First-principles data

## Sc3Ru2Ga intermetallic (P4/mmm, tetragonal)
r2SCAN results
conventional cell volume: 102.8 Å³
number of atoms in the cell: 6
volume per atom: 17.14 Å³

## gold antimonide (AuSb2) (Pa-3, cubic)
MACE-MPA-0 (machine-learned potential) results
conventional cell volume (Z = 4): 311.9 Å³
volume per atom: 25.99 Å³

## MoPd4Pt4 (I4/mmm)
r2SCAN results
conventional cell volume (18 atoms): 271.4 Å³
volume per atom: 15.08 Å³

## SiC (P-3m1)
PBE results
conventional cell volume (12 atoms): 131.1 Å³

## CsTaOBrCl3 (P1, triclinic)
PBEsol results
conventional cell volume (7 atoms): 199.7 Å³
volume per atom: 28.52 Å³

## Ta4Mo3 intermetallic (R-3m, rhombohedral)
SevenNet-l3i5 (machine-learned potential) results
conventional cell volume (hexagonal axes): 358.7 Å³
number of formula units Z: 3

## gallium aluminum phosphide (Ga2AlP3) (P3m1, trigonal)
PBE+D3 results
conventional cell volume: 123.7 Å³
number of atoms in the cell: 6

## ordered FrCs1.5Rb0.5H3 (Cm, monoclinic)
r2SCAN results
conventional cell volume (24 atoms): 772.2 Å³

## cerium hafnium oxide (Ce3HfO8) (Pm-3m, cubic)
PBE results
conventional cell volume: 155.1 Å³
number of atoms in the cell: 12

## Ga3Al2N4Sb (Cm, monoclinic)
r2SCAN results
conventional cell volume (Z = 2): 268.6 Å³

## BeGeO3 (R-3c, rhombohedral)
HSE06 results
conventional cell volume (hexagonal axes, Z = 6): 247.2 Å³

## MgZnSSe (P3m1)
PBE+D3(BJ) results
conventional cell volume: 92.19 Å³
number of atoms in the cell: 4

## Si5C (Imm2, orthorhombic)
Tersoff (force field) results
remark: doubtful: it relaxed to a cell whose proportions differ from the given one's by over 8%
conventional cell volume: 191.4 Å³
number of atoms in the cell: 12

## NaHf2BS2 (P-3m1)
r2SCAN results
conventional cell volume (6 atoms): 104.5 Å³
volume per atom: 17.41 Å³

## K2BaSbF (P4/mmm, tetragonal)
r2SCAN+rVV10 results
conventional cell volume: 148.9 Å³
number of atoms in the cell: 5

## sodium cerium iodide (Na3CeI6) (C2, monoclinic)
r2SCAN+U results
conventional cell volume (Z = 2): 813.4 Å³
volume per atom: 40.67 Å³

## hexagonal GaP
CHGNet 0.3.0 (machine-learned potential) results
conventional cell volume: 83.28 Å³
number of formula units Z: 2
volume per atom: 20.82 Å³

## RuPd4CoSi3 (Amm2)
HSE06 results
conventional cell volume: 239.9 Å³
number of atoms in the cell: 18

## TeSe2 (P2_1, monoclinic)
r2SCAN+D3(BJ) results
conventional cell volume (6 atoms): 187.0 Å³

## Nb2Pt2Ag5Pd3 (Cm)
r2SCAN results
conventional cell volume (24 atoms): 389.6 Å³
volume per atom: 16.23 Å³

## Au2SnCuIn2 intermetallic (C2, monoclinic)
PBEsol results
conventional cell volume (Z = 2): 238.5 Å³

## Zn4Sb2Te3 (P2_12_12, orthorhombic)
r2SCAN+rVV10 results
conventional cell volume (Z = 4): 1065 Å³

## titanium tantalum carbide (Ti4Ta2C5) (C2/m, monoclinic)
r2SCAN results
conventional cell volume: 252.7 Å³
number of atoms in the cell: 22
volume per atom: 11.49 Å³

## CaCdI4 (P2/m)
PET-MAD-S 1.6+D3(BJ) (machine-learned potential) results
conventional cell volume (6 atoms): 225.7 Å³

## tungsten vanadium oxide (WVO4) (Cmmm, orthorhombic)
PBE results
conventional cell volume: 130.3 Å³
number of atoms in the cell: 12
volume per atom: 10.86 Å³

## TiMoAl2 intermetallic (I4/mmm, tetragonal)
r2SCAN results
conventional cell volume: 123.4 Å³
number of formula units Z: 2

## Cs2SnTeS4 (I4/mcm)
r2SCAN+rVV10 results
conventional cell volume: 978.6 Å³
number of atoms in the cell: 32

## TiV2Cr intermetallic (P4/mmm, tetragonal)
r2SCAN results
conventional cell volume (4 atoms): 54.66 Å³
volume per atom: 13.66 Å³

## BaCd2AgZn (I4mm)
r2SCAN+D3(BJ)+SOC results
conventional cell volume (10 atoms): 249.1 Å³
volume per atom: 24.91 Å³

## SbAlO2S (P4mm, tetragonal)
HISS results
conventional cell volume: 72.13 Å³
number of formula units Z: 1

## tantalum zinc lead carbide (Ta4ZnPbC2) (P-6m2, hexagonal)
r2SCAN results
conventional cell volume (Z = 1): 122.2 Å³

## SiSeS (P4/mbm, tetragonal)
mBEEF results
conventional cell volume: 230.7 Å³
number of atoms in the cell: 12